{"formula": "BaCrRuH₆", "sg": "Cc", "xc": "r2SCAN", "net spin moment [μB/atom]": 0.00}
{"formula": "CoSn4", "sg": "Ccce", "case": "on the lattice of AuSn4", "xc": "PBEsol+DMFT", "computed band gap [eV]": 0.00}
{"formula": "LiLu(CO₃)₂", "sg": "R3̄", "xc": "r2SCAN shifted to the HSE06 gap", "direct absorption edge (α = 1 μm⁻¹) [eV]": 7.12, "computed excess of the optical onset over the energy gap [eV]": 0.54, "direct absorption edge (α = 10 μm⁻¹) [eV]": 7.66, "optical absorption coefficient for vertical transitions at a wavelength of 589 nm [per μm]": 0.00, "ideal solar cell efficiency for a 0.5 μm thick absorber with direct absorption only [%]": 0.0}
{"formula": "Na₂CuPS₄", "sg": "I4̄", "xc": "r2SCAN", "static dielectric constant κ": 13.1}
{"formula": "SrCaIn₄O₈", "sg": "F4̄3m", "case": "on the lattice of SrCaSc4O8", "xc": "PBEsol", "lowest optical-branch frequency at the BZ center (negative for an imaginary mode) [cm^-1]": 78.31, "mean high-frequency relative permittivity": 4.022, "directionally averaged long-wavelength refractive index": 2.006, "birefringence (ne − no)": 0.000}
{"formula": "ordered SnSe₀.₅S₀.₅", "sg": "P2₁/m", "xc": "r2SCAN+rVV10", "cell volume per atom [Å3/atom]": 25.9}
{"formula": "Hf₆GeSb₂", "sg": "P6̄2m", "xc": "r2SCAN", "real relative permittivity (n² − k²) at 633 nm": -0.94, "absorptive part ε2 of the complex permittivity for 633 nm light": 32}
{"formula": "LiMnBO3", "sg": "P-6", "xc": "HSE06", "computed smallest direct gap [eV]": 4.21}
{"formula": "CsCl₅", "sg": "C2/m", "xc": "r2SCAN+rVV10 shifted to the HSE06 gap", "static refractive index n(0)": 2.00, "high-frequency dielectric constant": 4.02, "refractive index at a wavelength of 589 nm": 2.13, "Δn(λ → ∞)": 0.760, "589 nm birefringence": 0.960, "Abbe no.": 10}
{"formula": "BaAg₂GeSe₂S₂", "sg": "C2", "xc": "r2SCAN and r2SCAN+rVV10", "remark": "signs depend on the cell's orientation", "ionic contribution to the electro-optic coefficient r32 [pm/V]": 2.62, "ionic contribution to the electro-optic coefficient r12 [pm/V]": -2.15, "ionic contribution to the electro-optic coefficient r43 [pm/V]": 2.42, "ionic contribution to the electro-optic coefficient r61 [pm/V]": -1.66, "ionic contribution to the electro-optic coefficient r41 [pm/V]": -0.62, "ionic contribution to the electro-optic coefficient r63 [pm/V]": 0.73}
{"formula": "Hf₆PtSb₂", "sg": "P6̄2m", "xc": "r2SCAN", "computed SOC-corrected band gap [eV]": 0.00}
{"formula": "CdMn2SnO6", "sg": "R3", "xc": "r2SCAN+SOC", "spin-only magnetisation [T]": 0.81}
{"formula": "CaMgAu5", "sg": "I-4m2", "xc": "r2SCAN", "ρλ along the worst axis [×10⁻¹⁶ Ω m²]": 15.5}
{"formula": "BeGaAsTe", "sg": "P3m1", "xc": "r2SCAN", "r2SCAN electronic dielectric constant": 8.94}
{"formula": "Ba₂CdUO₆", "sg": "Fm3̄m", "xc": "r2SCAN", "mean Bader atomic volume of barium [Å3]": 24.3, "mean Bader atomic volume of cadmium [Å3]": 13.4, "mean Bader atomic volume of uranium [Å3]": 13.6, "mean Bader atomic volume of oxygen [Å3]": 14.4}
{"formula": "C₈H₁₂I₂Se", "sg": "C2/c", "xc": "r2SCAN+rVV10", "computed smallest direct gap [eV]": 2.37, "computed SOC-corrected band gap [eV]": 2.36}
{"formula": "Rb₂TeBr₂Cl₂I₂", "sg": "C2/m", "case": "-3% uniaxial strain along [010]", "xc": "PET-OMAD-S+D3(BJ) (machine-learned potential)", "cell volume per atom [Å3/atom]": 32.6}
{"formula": "In7AlSb8", "sg": "Amm2", "case": "neutral Al-on-Sb antisite (site 4 of 4), 32-atom cell, from the pure elements", "xc": "PET-OMat-S (machine-learned potential)", "E_form [eV]": 1.61}
{"formula": "CeY₂N₃", "sg": "P3̄m1", "xc": "r2SCAN", "net spin moment [μB/atom]": 0.11}
{"formula": "IrPt₃Si₄ (011) surface", "sg": "Pm", "case": "top layer 2 Si, then 2 Pt and, on the other side, top layer 2 Si, then IrPt", "xc": "r2SCAN", "surface energy averaged over both terminations [J m-2]": 1.47, "mean tensile surface stress τ (in-plane average) [N/m]": 0.4}
{"formula": "CuUO4", "sg": "P21/c", "xc": "r2SCAN", "formation energy from the elements [eV atom⁻¹]": -2.41}
{"formula": "Ca5P8", "sg": "C2/m", "case": "N on P's site, site 4i at 0.28 0 0.74, in the growth that favours it most", "xc": "r2SCAN with HSE06 band edges", "formation energy (EF = Eg/2) [eV]": 0.94}
{"formula": "PbGeTeSe", "sg": "Cm", "xc": "r2SCAN+rVV10", "net spin moment [μB/atom]": 0.00}
{"formula": "KHBr₂", "sg": "C2/c", "xc": "r2SCAN", "mean high-frequency relative permittivity": 2.519, "directionally averaged long-wavelength refractive index": 1.587}
{"formula": "Ta(110)/YF₃(111) junction", "xc": "r2SCAN+rVV10", "remark": "this method failed a lab check: work of separation", "W_sep [J m-2]": 1.02}
{"formula": "Bi₄Ge₅BO₁₇F", "sg": "P1", "xc": "r2SCANh", "net spin moment [μB/atom]": 0.00}
{"formula": "BaCaHgP₂", "sg": "P1", "case": "P1 order with 57% unlike pairs", "xc": "r2SCAN", "formation energy from the elements [eV atom⁻¹]": -0.97}
{"formula": "TlAlF₄(001)/KAlF₄(001) heterostructure", "xc": "r2SCAN+rVV10 with HSE06 band edges", "valence-band offset (TlAlF₄ minus KAlF₄) [eV]": 2.25, "conduction-band offset (TlAlF₄ minus KAlF₄) [eV]": -2.18}
{"formula": "HgSn₂Bi₂", "sg": "C2/m", "xc": "r2SCAN+rVV10", "EFG tensor eigenvalue Vzz for Sn [×10²¹ V/m²]": -6.58, "asymmetry parameter η of the Sn EFG tensor": 0.07, "EFG tensor eigenvalue Vzz for Bi [×10²¹ V/m²]": -20.2, "asymmetry parameter η of the Bi EFG tensor": 0.13, "magnitude of the Bi quadrupole coupling constant [MHz]": 206, "highest NQR transition frequency for Bi [MHz]": 34.2}
{"formula": "Ag₅Au₇", "sg": "C2/m", "xc": "r2SCAN", "reflectance (λ = 450 nm) [%]": 39, "reflectance (λ = 550 nm) [%]": 87, "reflectance (λ = 633 nm) [%]": 93, "reflectance (λ = 650 nm) [%]": 93}
{"formula": "AcInSe₂", "sg": "I4₁/amd", "xc": "optB86b-vdW", "cell volume per atom [Å3/atom]": 32.4}
{"formula": "TlScF₆", "sg": "R3̄", "case": "at 20 GPa", "xc": "r2SCAN", "lowest optical-branch frequency at the BZ center (negative for an imaginary mode) [cm^-1]": -42.08}